DFT results

Ca5(AsO4)3F (space group P-1) by r2SCAN meta-GGA -> E_hull 0.0 meV atom⁻¹, cohesive energy (E_coh) 5.22 eV/atom, crystallographic density D_x 3.77 g/cc [observed: Ca5(AsO4)3F (svabite, P63/m): density = 3.52 g/cm³ (natural mineral, specific gravity)]
NaCaAlSi2O7 (space group P21) by r2SCAN meta-GGA -> E_hull 1 meV atom⁻¹, cohesive energy (E_coh) 6.10 eV/atom, crystallographic density D_x 2.92 g/cc [observed: NaCaAlSi2O7 (melilite, P-421m): density = 2.91 g/cm³ (X-ray density)]
ZnGa2Te2Se2 (space group C2) by r²SCAN+rVV10 -> E_hull 20 meV atom⁻¹, cohesive energy (E_coh) 3.18 eV/atom, crystallographic density D_x 5.43 g/cc, energy of formation including the spin-orbit interaction -0.579 eV/atom
FeZrBr6 (space group C2/c) by r²SCAN+U+rVV10 -> E_hull 0.0 meV atom⁻¹, crystallographic density D_x 4.43 g/cc
KLiPuO3 (space group P21/m) by r²SCAN+U -> E_hull 48 meV atom⁻¹, crystallographic density D_x 5.85 g/cc
Cs2CeNi3S6 (space group Fmmm) by r²SCAN+rVV10 -> E_hull 10 meV atom⁻¹, cohesive energy (E_coh) 4.45 eV/atom, crystallographic density D_x 4.36 g/cc
CsMnIO6 (space group P312) by r2SCAN meta-GGA -> E_hull 0.0 meV atom⁻¹, cohesive energy (E_coh) 3.71 eV/atom, crystallographic density D_x 4.52 g/cc, energy of formation including the spin-orbit interaction -1.230 eV/atom
RbTl2BiBr6 (space group R3) by r²SCAN+rVV10 -> E_hull 61 meV atom⁻¹, cohesive energy (E_coh) 2.78 eV/atom, crystallographic density D_x 5.09 g/cc, energy of formation including the spin-orbit interaction -1.011 eV/atom
NaLi2LaAs2 (space group P-3m1) by r2SCAN meta-GGA -> E_hull 0.0 meV atom⁻¹, cohesive energy (E_coh) 3.44 eV/atom, crystallographic density D_x 4.37 g/cc
C15H11FO (space group Cc) by r²SCAN+rVV10 -> E_hull 218 meV atom⁻¹, cohesive energy (E_coh) 5.30 eV/atom, crystallographic density D_x 1.44 g/cc
KYbP2O7 (space group P21/c) by r2SCAN meta-GGA -> E_hull 0.0 meV atom⁻¹, cohesive energy (E_coh) 5.48 eV/atom, crystallographic density D_x 3.82 g/cc, energy of formation including the spin-orbit interaction -2.810 eV/atom
Sr2ZnSbAs (space group Cmc21) by r²SCAN+rVV10 -> E_hull 2 meV atom⁻¹, cohesive energy (E_coh) 3.37 eV/atom, crystallographic density D_x 4.90 g/cc, energy of formation including the spin-orbit interaction -1.085 eV/atom
sulvanite Cu3NbSe4 (space group P-43m) by r2SCAN meta-GGA -> E_hull 0.0 meV atom⁻¹, cohesive energy (E_coh) 4.14 eV/atom, crystallographic density D_x 5.48 g/cc
KCaPSe4 (space group P21/m) by r²SCAN+rVV10 -> E_hull 3 meV atom⁻¹, cohesive energy (E_coh) 3.63 eV/atom, crystallographic density D_x 3.63 g/cc
LiBa4CuO4(CO3)2 (space group I-42m) by r2SCAN meta-GGA -> E_hull 0.0 meV atom⁻¹, cohesive energy (E_coh) 5.50 eV/atom, crystallographic density D_x 5.27 g/cc
K6AgBr5 (space group C2/m) by r²SCAN+rVV10 -> E_hull 59 meV atom⁻¹, cohesive energy (E_coh) 2.93 eV/atom, crystallographic density D_x 2.87 g/cc
BaZr2O5 (space group C2/m) by r2SCAN meta-GGA -> E_hull 88 meV atom⁻¹, cohesive energy (E_coh) 7.02 eV/atom, crystallographic density D_x 5.44 g/cc
TlAgOsCl6 (space group C2) by r²SCAN+rVV10 -> E_hull 69 meV atom⁻¹, cohesive energy (E_coh) 3.22 eV/atom, crystallographic density D_x 4.90 g/cc, energy of formation including the spin-orbit interaction -0.761 eV/atom
CaGeS2 (space group Pmc21) by r2SCAN meta-GGA -> E_hull 87 meV atom⁻¹, cohesive energy (E_coh) 4.29 eV/atom, crystallographic density D_x 3.47 g/cc
BaErCuS3 (space group Cmcm) by r2SCAN meta-GGA (remark: 4f levels left out) -> E_hull 0.0 meV atom⁻¹, crystallographic density D_x 5.65 g/cc
Li2GeO3 (space group C2/m) by r2SCAN meta-GGA -> E_hull 0.0 meV atom⁻¹, cohesive energy (E_coh) 4.73 eV/atom, crystallographic density D_x 4.45 g/cc [observed: Li2GeO3 (Cmc21): density = 3.5 g/cm³ (single crystal, 293 K, ultrasonic velocity)]
BiMgGa2O6 (space group C2/c) by r2SCAN meta-GGA -> E_hull 118 meV atom⁻¹, cohesive energy (E_coh) 4.56 eV/atom, crystallographic density D_x 6.23 g/cc, energy of formation including the spin-orbit interaction -1.840 eV/atom
C12H13ClN2O4 (space group P21) by r²SCAN+rVV10 -> E_hull 198 meV atom⁻¹, cohesive energy (E_coh) 4.90 eV/atom, crystallographic density D_x 1.53 g/cc
(H3O)AsF6 (space group P-1) by r²SCAN+rVV10 -> E_hull 0.0 meV atom⁻¹, cohesive energy (E_coh) 3.59 eV/atom, crystallographic density D_x 3.25 g/cc
Yb(H2SO4)2(HSO4)2 (space group P-1) by r²SCAN+rVV10 -> E_hull 50 meV atom⁻¹, cohesive energy (E_coh) 4.22 eV/atom, crystallographic density D_x 2.94 g/cc, energy of formation including the spin-orbit interaction -1.473 eV/atom
C7H12AgBrN2O7S (space group P-1) by r²SCAN+rVV10 -> E_hull 168 meV atom⁻¹, cohesive energy (E_coh) 4.44 eV/atom, crystallographic density D_x 2.35 g/cc
AgSb(SO4)2 (space group R-3) by r2SCAN meta-GGA -> E_hull 52 meV atom⁻¹, cohesive energy (E_coh) 4.05 eV/atom, crystallographic density D_x 4.55 g/cc, energy of formation including the spin-orbit interaction -1.210 eV/atom
Cu2CmO4 (space group I41/a) by r²SCAN+U -> E_hull 0.0 meV atom⁻¹, crystallographic density D_x 9.07 g/cc, total magnetization 0.00 μB per formula unit, energy of formation including the spin-orbit interaction -1.809 eV/atom
C20H14N4O4 (space group P-1) by r²SCAN+rVV10 -> E_hull 394 meV atom⁻¹, cohesive energy (E_coh) 5.18 eV/atom, crystallographic density D_x 1.51 g/cc
C11H12BrClN2O2 (space group P-1) by r²SCAN+rVV10 -> E_hull 255 meV atom⁻¹, cohesive energy (E_coh) 4.75 eV/atom, crystallographic density D_x 1.74 g/cc
CsLi2BaBr5 (space group P4/mmm) by r²SCAN+rVV10 -> E_hull 8 meV atom⁻¹, cohesive energy (E_coh) 3.59 eV/atom, crystallographic density D_x 4.07 g/cc
Na2BiGaBr6 (space group R3) by r²SCAN+rVV10 -> E_hull 88 meV atom⁻¹, cohesive energy (E_coh) 2.80 eV/atom, crystallographic density D_x 4.22 g/cc, energy of formation including the spin-orbit interaction -1.092 eV/atom